Calculated properties

intermetallic Y2IrSn [Fm-3m] | r2SCAN+rVV10 | density: 8.86 g/cm³ | energy above competing phases: 217 meV/atom | cohesive energy: 5.61 eV/atom | states at Fermi level: 0.65 per eV per atom